Simulation summary

r²SCAN gives Ti$_3$Ru in #71 (under biaxial strain of +2% in the (001) plane, other dimensions fixed) a mean nearest-neighbor separation of 2.631 Å, a shortest Ti nearest-neighbour distance of 2.581 Å and a maximum distance from Ti to its first-shell neighbors of 3.367 Å.

r²SCAN gives NiPt$_2$ in #65 a mean nearest-neighbor separation of 2.659 Å, a unit cell dimension b of 11.54 Å and a c-axis length of 3.772 Å.

r²SCAN gives NbRhNi in #107 (lattice parameters set to NbRhAu values) a mean nearest-neighbor separation of 2.721 Å and a ⟨d$_{NN}$⟩ (Ni site, 10-fold coordination) of 2.812 Å.

HSE06 predicts that the (11-20) surface of CsTlZn2Sb2 in P-3m1 (4.5 Å film) has a mean nearest-neighbor separation of 2.825 Å, a separation of the film's two opposite outermost atomic planes of 3.901 Å and a smallest interatomic separation of 2.512 Å.